Simulation summary

| formula | space group | method | volume per atom [Å^3/atom] |
|---|---|---|---|
| K4Si(P2S6)2 | C2/c | r2SCAN+rVV10 | 25 |
| MoSi5Sn6 | P3m1 | HISS | 27 |